Computed values

compound, space group, theory, result
sinoite (disilicon dinitride oxide), -, PBEsol, net magnetic moment 0.00 μB/formula unit
Ba2ZnPaO6, Fm-3m, r2SCAN, magnetic moment 0.98 μB/formula unit
cubic perovskite BaMoO3, Pm-3m, r2SCAN, magnetic moment 0.00 μB/formula unit
Hf2ZrFe5, R-3m, r2SCAN, magnetic moment 9.11 μB per formula unit
Sr4Cr3O9, C2, r2SCAN+U, net moment 0.00 μB/formula unit
RaAl2Ge2, P-3m1, r2SCAN, net magnetic moment per formula unit 0.00 μB
CsRbTe, P4/nmm, PBE, net magnetic moment 0.00 μB per formula unit
Y2CoAl3, R-3m, r2SCAN, magnetic moment per formula unit 0.00 μB